First-principles data

- Au2CaSiS4 (space group Pmn21): r2SCAN (remark: doubtful) reciprocal of the direction-averaged inverse hole effective mass 0.881 mₑ
- C₄H₉NO₄Se (space group Pc, #7), under an applied pressure of 3 GPa: rVV10 reciprocal of the direction-averaged inverse hole effective mass 1.554 mₑ
- YScAlN3 (space group P3m1): LDA (remark: doubtful: the gap is so narrow that the bands may be inverted) reciprocal of the direction-averaged inverse hole effective mass 0.421 mₑ
- Ca2MnSbO6 (space group C2/m), +1.2% shear strain between [001] and [010]: r2SCAN+rVV10 (remark: not the ground state) reciprocal of the direction-averaged inverse hole effective mass 1.405 mₑ, maximum local spin moment 3.416 Bohr magnetons, energy difference ΔE with respect to the unstrained lattice 0.425 meV per atom, shearing stress (τ) 0.970 GPa
- C₇H₉NO₂S (space group P1, #1), under an applied pressure of 3 GPa: r2SCAN+D3(BJ) (remark: doubtful: the cell isn't fully relaxed) reciprocal of the direction-averaged inverse hole effective mass 2.380 mₑ
- CsKAs2F8 (space group C2): PBEsol+D3(BJ) reciprocal of the direction-averaged inverse hole effective mass 5.672 mₑ, energy relative to the composition-weighted average of CsAsF₄ and KAsF₄ in their C2 forms -0.670 meV per atom
- Al₂GaAs₃ (space group P3m1, #156): r2SCAN+D3(BJ) reciprocal of the direction-averaged inverse hole effective mass 0.231 mₑ
- TlRb₂NO₄ (space group Imm2, #44): PBEsol (remark: doubtful) reciprocal of the direction-averaged inverse hole effective mass 2.175 mₑ
- CdKCsO₂ (space group C2/m, #12): r2SCAN (remark: doubtful) reciprocal of the direction-averaged inverse hole effective mass 2.110 mₑ
- ScSbIn₂O₆ (space group R3, #146), SL with (m, n) = (1, 1): OFR2 (remark: doubtful) reciprocal of the direction-averaged inverse hole effective mass 2.717 mₑ
- Ba₂HFI₂ (space group P2₁/m, #11), SL with (m, n) = (2, 2): r2SCAN reciprocal of the direction-averaged inverse hole effective mass 1.398 mₑ
- ordered In₀.₅Al₀.₅P₀.₅Sb₀.₅ (space group Pmc2₁, #26): MS1 reciprocal of the direction-averaged inverse hole effective mass 0.266 mₑ
- GaCs₃F₆ (space group P1̄, #2): PBEsol (remark: doubtful) reciprocal of the direction-averaged inverse hole effective mass 4.164 mₑ
- CsCaLaI6 (space group P312): HSE06 (remark: doubtful) reciprocal of the direction-averaged inverse hole effective mass 3.134 mₑ
- ZrRb₂ClI₅ (space group I4mm, #107): r2SCAN (remark: doubtful) reciprocal of the direction-averaged inverse hole effective mass 0.757 mₑ
- Ca₂SrTe₃ (space group Immm, #71): LDA (VWN) reciprocal of the direction-averaged inverse hole effective mass 0.316 mₑ